Calculated properties

At the DFT (r2SCAN) level, Ca₂LiIO₆ (P2₁/c) shows an E_above_hull of 0.0 meV per atom, a cohesion energy of 4.42 eV atom⁻¹, a density of 4.39 g cm⁻³ and a ΔE_f with SOC of -2.008 eV atom⁻¹. At the DFT (r2SCAN) level, CuV₃P₆O₂₄ (R3) shows an E_above_hull of 41 meV per atom, a cohesion energy of 5.33 eV atom⁻¹ and a density of 3.10 g cm⁻³.